r2SCAN+rVV10 predicts that CuSeY2 [No. 166] (temperature: 300) (remark: without scattering by electrons or spins; metallic, and in good metals electrons carry most of the heat; the lattice part leaves out scattering by electrons, so may be too high) has a LTC in the direction of easiest heat flow at 300 K from the phonon Boltzmann equation at the r2SCAN level of 6.24 W m-1 K-1, an isotopically pure average lattice thermal conductivity at 300 K (r2SCAN, BTE) of 5.52 W m-1 K-1, a κph,a (300 K, r2SCAN BTE) of 5.11 W m-1 K-1, a b-axis κl at T = 300 K obtained by solving the BTE with the r²SCAN functional of 5.11 W m-1 K-1 and a κL along c at 300 K (r2SCAN-BTE) of 6.24 W m-1 K-1.
r2SCAN+rVV10 predicts that Ge5SeTe4 [No. 160] (temperature: 300) has a LTC in the direction of easiest heat flow at 300 K from the phonon Boltzmann equation at the r2SCAN level of 2.47 W m-1 K-1, an isotopically pure average lattice thermal conductivity at 300 K (r2SCAN, BTE) of 2.07 W m-1 K-1, a four-phonon contribution to the total scattering rate of heat-carrying phonons at 300 K (BTE, r2SCAN) of 12.5 %, a phonon mean free path at 50% cumulative lattice thermal conductivity at 300 K (BTE, r2SCAN) of 9.1 nm, a κph,a (300 K, r2SCAN BTE) of 2.47 W m-1 K-1 and a b-axis κl at T = 300 K obtained by solving the BTE with the r²SCAN functional of 2.47 W m-1 K-1.